## K2ZrRuO6 (Fm-3m)
DFT-PBEsol results
unit cell volume (40 atoms): 505.7 Å³
volume per atom: 12.64 Å³

## Tb2Mn3Zn9 (Cmcm, No. 63)
DFT-PBE results
cell volume V: 949.8 Å³
number of atoms in the cell: 56

## Sn2Si4C3Ge3 (P3m1, No. 156)
rev-vdW-DF2 results
unit-cell volume (12 atoms): 208.3 Å³

## BaTb2O4 (Pnma, No. 62)
DFT (r2SCAN) results
unit-cell volume: 441.6 Å³
number of atoms in the cell: 28

## CaRhSiN (P4/nmm)
HISS+SOC results
unit cell volume: 123.7 Å³
number of atoms in the cell: 8

## Ta2VRu3 (P6_3/mmc, No. 194)
DFT-PBEsol results
unit cell volume (Z = 2): 179.3 Å³

## YLuCl5F (I4mm)
DFT (r2SCAN) results
unit-cell volume (16 atoms): 515.1 Å³
volume per atom: 32.19 Å³

## TlPdF4 (C2/c)
DFT (r2SCAN) results
volume of the unit cell (24 atoms): 374.9 Å³

## Zn4S3O (Pm-3m, No. 221)
AM05 results
cell volume (Z = 1): 114.6 Å³

## RhNi3 (P6_3/mmc, No. 194)
DFT (r2SCAN) results
cell volume V: 92.11 Å³
number of atoms in the cell: 8
volume per atom: 11.51 Å³

## CuInTe2 (I-42d)
DFT (r2SCAN) results
volume of the unit cell: 484.5 Å³
number of atoms in the cell: 16

## Pb10TeSSe8 (P-1, No. 2)
PET-OMAD-S (machine-learned potential) results
volume of the unit cell: 572.8 Å³
number of atoms in the cell: 20

## Ca2Pd3Ag (P6_3/mmc, No. 194)
DFT (r2SCAN) results
cell volume V (Z = 2): 233.8 Å³

## HgSn3 (R-3m)
r²SCAN+rVV10 results
unit cell volume (hexagonal axes): 316.0 Å³
number of formula units Z: 3

## GaAl2B3N6 (P-6m2)
r²SCAN+D3(BJ) results
unit cell volume (Z = 1): 149.7 Å³
volume per atom: 12.48 Å³

## moganite (silicon(IV) oxide)
r²SCAN+rVV10 results
unit cell volume: 437.4 Å³
number of formula units Z: 12